Computed values

| crystal | symmetry | case | theory | remark | result |
|---|---|---|---|---|---|
| Bi2Pd(SeO3)4 | P21/c | - | r2SCAN meta-GGA | - | single-crystal elastic constant C11 59.6 GPa; single-crystal elastic constant C12 21.4 GPa; single-crystal elastic constant C13 32.7 GPa; single-crystal elastic constant C22 52.9 GPa; single-crystal elastic constant C23 37.1 GPa; single-crystal elastic constant C33 109 GPa |
| Bi2Si3O9 | P63/m | Al on Si's site, in the growth that favours it most | r2SCAN with HSE06 band edges | further charges may be stable | formation energy for EF in the middle of the band gap 0.19 eV |
| Br₅ClTl₃ | C2/m | - | r2SCAN+rVV10 | - | Cl 3p-band center vs. VBM (occupied states) -1.94 eV |
| Au₆NiPd₁₂ | R3̄ | - | r2SCAN meta-GGA | - | worst-axis ρ0λ 21.0 ×10⁻¹⁶ Ω m²; current spin polarization 50 % |